DFT results

Task: estimate the r2SCAN+rVV10 result for C10H22PPt in P-1, #2.
Answer: hole mass (at 11° from the normal to the ab plane) 23 m_e

Q: What does r2SCAN+rVV10 give for K2CaCd2S4 in C2/m?
A: The hole mass (at 2° from c) is 0.40 m_e, the hole mass (along b) is 5.1 m_e and the hole mass (at 2° from the normal to the bc plane) is 5.7 m_e.